Computed values

Ti5Si3C(10-10) surface (space group P6_3/mcm, No. 193), outermost layer Si, subsurface Ti by r2SCAN -> work function 4.57 eV
CsCrP2Se2S5 (space group C2, No. 5) by r2SCAN+rVV10 -> calculated band gap 1.96 eV
YRhAu2 (space group I4/mmm, No. 139) by r2SCAN -> elastic constant (C11) 188 GPa, elastic constant (C12) 132 GPa, elastic constant (C13) 110 GPa, elastic constant (C33) 190 GPa, elastic constant (C44) 65.6 GPa, elastic constant (C66) 74.6 GPa
Zr4RhZn3 (space group P4/mmm, No. 123) by r2SCAN -> interband ε2 (3 eV) 12, interband ε2 (5 eV) 8.1
Ba3CeTh2P6 (space group C2/m, No. 12) by HSE06 -> calculated band gap 0.87 eV
Sr2Ni2Ir (space group Immm, No. 71) by r2SCAN -> elastic constant (C11) 191 GPa, elastic constant (C12) 61.3 GPa, elastic constant (C13) 31.1 GPa, elastic constant (C22) 65.6 GPa, elastic constant (C23) 32.1 GPa, elastic constant (C33) 106 GPa
silver gallium oxide (AgGaO2) (space group R3m, No. 160) by r2SCAN (remark: signs depend on the cell's orientation) -> second-harmonic coefficient (d33) -30.3 pm/V, second-harmonic coefficient (d31) -13.4 pm/V, second-harmonic coefficient (d22) -5.74 pm/V
MgZr8Pb3C6 (space group P63/mcm), (0001) surface by r2SCAN -> surface energy 1.61 J/m2